Computed values

Li2MgCd4SiTe8 (I-4m2, no. 119), bands: hse06, direction: fastest, kelvin: 300, field: 100, length: 50 by ensemble Monte Carlo (on r2SCAN's valleys corrected by HSE06) => MC-simulated electron mobility μn along the applied field 330 cm2/V·s